First-principles data

| Formula | Space group | Theory | Remark | Result |
|---|---|---|---|---|
| hexagonal VHfCAs | P63mc | DFT (r2SCAN) | - | elastic constant (C11) 324 GPa; elastic constant (C12) 102 GPa; elastic constant (C13) 131 GPa; elastic constant (C33) 352 GPa; elastic constant (C44) 168 GPa |
| BaCoTe2O8 | C2/m | r2SCAN+U | - | elastic constant (C44) 23.4 GPa; elastic constant (C55) 27.9 GPa; elastic constant (C66) 14.0 GPa; elastic constant (C15) -16.8 GPa; elastic constant (C25) -5.8 GPa; elastic constant (C35) -9.9 GPa |
| tetragonal PbTe | I4/mmm | r2SCAN+rVV10 | elastically unstable | elastic constant (C11) 71.1 GPa; elastic constant (C12) 42.8 GPa; elastic constant (C13) 0.4 GPa; elastic constant (C33) 33.7 GPa; elastic constant (C44) -8.0 GPa; elastic constant (C66) 55.2 GPa |
| monoclinic InLaBa2Se4 | P2/m | r2SCAN+rVV10 | - | elastic constant (C44) 30.7 GPa; elastic constant (C55) 29.7 GPa; elastic constant (C66) 22.0 GPa; elastic constant (C15) -15.0 GPa; elastic constant (C25) 11.4 GPa; elastic constant (C35) -1.0 GPa |
| PtAu2In2Bi2 | C2/m | r2SCAN+rVV10 | - | elastic constant (C11) 128 GPa; elastic constant (C12) 75.3 GPa; elastic constant (C13) 52.6 GPa; elastic constant (C22) 116 GPa; elastic constant (C23) 68.6 GPa; elastic constant (C33) 164 GPa |
| Ca2Au2Al3 | C2/m | DFT (r2SCAN) | - | elastic constant (C46) -1.5 GPa |
| monoclinic PdIr3Si4 | Pm | DFT (r2SCAN) | - | elastic constant (C46) -4.9 GPa |
| defect chalcopyrite HgAl2Se4 | I-4 | DFT (r2SCAN) | - | elastic constant (C11) 55.9 GPa; elastic constant (C12) 24.7 GPa; elastic constant (C13) 32.1 GPa; elastic constant (C33) 56.3 GPa; elastic constant (C44) 30.5 GPa; elastic constant (C66) 27.1 GPa |
| tetragonal Zn2RuSc3 | P4/mmm | DFT (r2SCAN) | - | elastic constant (C11) 170 GPa; elastic constant (C12) 70.4 GPa; elastic constant (C13) 71.6 GPa; elastic constant (C33) 126 GPa; elastic constant (C44) 63.3 GPa; elastic constant (C66) 62.5 GPa |
| triclinic Co2CaBaF8 | P-1 | r2SCAN+U | - | elastic constant (C24) -4.6 GPa; elastic constant (C25) 1.9 GPa; elastic constant (C26) -7.7 GPa; elastic constant (C34) -0.6 GPa; elastic constant (C35) -3.6 GPa; elastic constant (C36) -4.8 GPa |
| triclinic Fe2Mg3O5 | P-1 | r2SCAN+U | - | elastic constant (C44) 88.4 GPa; elastic constant (C55) 128 GPa; elastic constant (C66) 118 GPa; elastic constant (C14) -20.8 GPa; elastic constant (C15) -8.9 GPa; elastic constant (C16) -0.6 GPa |
| rhombohedral GaZnF6 | R-3 | DFT (r2SCAN) | - | elastic constant (C11) 73.2 GPa; elastic constant (C12) -3.9 GPa; elastic constant (C13) 35.4 GPa; elastic constant (C33) 109 GPa; elastic constant (C44) 54.6 GPa; elastic constant (C14) -23.3 GPa |
| orthorhombic MnBC5O5Cl2 | Fdd2 | r2SCAN+U+rVV10 | - | elastic constant (C44) 0.5 GPa; elastic constant (C55) 3.6 GPa; elastic constant (C66) 4.3 GPa |
| monoclinic EuSO5H | P21/c | DFT (r2SCAN) | - | elastic constant (C44) 36.7 GPa; elastic constant (C55) 63.1 GPa; elastic constant (C66) 36.5 GPa; elastic constant (C15) -1.5 GPa; elastic constant (C25) 12.8 GPa; elastic constant (C35) -5.9 GPa |
| tetragonal GaPtRhSc | I-4m2 | DFT (r2SCAN) | - | elastic constant (C11) 242 GPa; elastic constant (C12) 159 GPa; elastic constant (C13) 136 GPa; elastic constant (C33) 252 GPa; elastic constant (C44) 83.3 GPa; elastic constant (C66) 127 GPa |
| monoclinic AuCoF5 | C2/c | r2SCAN+U | elastically unstable | elastic constant (C46) -4.2 GPa |
| monoclinic Al7Zn4Y3 | C2/m | DFT (r2SCAN) | - | elastic constant (C11) 165 GPa; elastic constant (C12) 42.9 GPa; elastic constant (C13) 37.3 GPa; elastic constant (C22) 160 GPa; elastic constant (C23) 63.1 GPa; elastic constant (C33) 162 GPa |
| Ag2BeSnS4 | I-4 | DFT (r2SCAN) | - | elastic constant (C16) -0.4 GPa |
| triclinic C26H26Cu2N8O8 | P-1 | r2SCAN+rVV10 | - | elastic constant (C11) 36.0 GPa; elastic constant (C12) 19.9 GPa; elastic constant (C13) 14.7 GPa; elastic constant (C22) 32.3 GPa; elastic constant (C23) 12.1 GPa; elastic constant (C33) 48.1 GPa |
| Hf2Co3CuAl2 | P3m1 | DFT (r2SCAN) | - | elastic constant (C11) 251 GPa; elastic constant (C12) 82.7 GPa; elastic constant (C13) 89.8 GPa; elastic constant (C33) 259 GPa; elastic constant (C44) 72.4 GPa; elastic constant (C14) 3.1 GPa |
| rhombohedral Pt8SrBa3 | R3m | DFT (r2SCAN) | - | elastic constant (C11) 183 GPa; elastic constant (C12) 89.5 GPa; elastic constant (C13) 85.0 GPa; elastic constant (C33) 187 GPa; elastic constant (C44) 42.5 GPa; elastic constant (C14) -6.5 GPa |
| monoclinic Ag2NiLa8 | C2/m | DFT (r2SCAN) | - | elastic constant (C11) 51.8 GPa; elastic constant (C12) 26.8 GPa; elastic constant (C13) 29.1 GPa; elastic constant (C22) 50.2 GPa; elastic constant (C23) 32.4 GPa; elastic constant (C33) 50.5 GPa |
| α-MgSO4 | - | DFT (r2SCAN) | - | elastic constant (C11) 233 GPa; elastic constant (C12) 53.9 GPa; elastic constant (C13) 48.9 GPa; elastic constant (C22) 141 GPa; elastic constant (C23) 28.2 GPa; elastic constant (C33) 105 GPa |
| triclinic Na3VS3O12 | P-1 | r2SCAN+U | - | elastic constant (C24) 3.3 GPa; elastic constant (C25) 0.2 GPa; elastic constant (C26) 5.6 GPa; elastic constant (C34) 9.4 GPa; elastic constant (C35) 5.6 GPa; elastic constant (C36) -2.1 GPa |
| NbO-type MoN | - | DFT (r2SCAN) | - | elastic constant (C11) 748 GPa; elastic constant (C12) 126 GPa; elastic constant (C44) 158 GPa |
| tetragonal ZrSc2Sb3 | I4/mmm | r2SCAN+rVV10 | - | elastic constant (C11) 140 GPa; elastic constant (C12) 80.8 GPa; elastic constant (C13) 24.8 GPa; elastic constant (C33) 194 GPa; elastic constant (C44) 29.9 GPa; elastic constant (C66) 85.0 GPa |
| Ba4PdPt | C2/m | r2SCAN+rVV10 | - | elastic constant (C44) 11.6 GPa; elastic constant (C55) 8.6 GPa; elastic constant (C66) 2.7 GPa; elastic constant (C15) -0.9 GPa; elastic constant (C25) 0.1 GPa; elastic constant (C35) -6.3 GPa |
| Ho6Ni2Ga | Immm | DFT (r2SCAN) | - | elastic constant (C44) 30.4 GPa; elastic constant (C55) 22.9 GPa; elastic constant (C66) 26.8 GPa |
| Rb2ZnSi2O6 | C2221 | DFT (r2SCAN) | - | elastic constant (C44) 36.3 GPa; elastic constant (C55) 41.7 GPa; elastic constant (C66) 31.7 GPa |
| HfSnS4 | P2/m | r2SCAN+rVV10 | - | elastic constant (C11) 122 GPa; elastic constant (C12) 31.6 GPa; elastic constant (C13) 10.9 GPa; elastic constant (C22) 148 GPa; elastic constant (C23) 9.6 GPa; elastic constant (C33) 31.0 GPa |
| monoclinic Gd2B5 | P21/c | DFT (r2SCAN) | - | elastic constant (C44) 129 GPa; elastic constant (C55) 78.1 GPa; elastic constant (C66) 46.6 GPa; elastic constant (C15) -9.2 GPa; elastic constant (C25) 5.4 GPa; elastic constant (C35) -35.2 GPa |
| orthorhombic InMg2SbN4 | Pmn21 | DFT (r2SCAN) | - | elastic constant (C44) 59.8 GPa; elastic constant (C55) 59.3 GPa; elastic constant (C66) 61.2 GPa |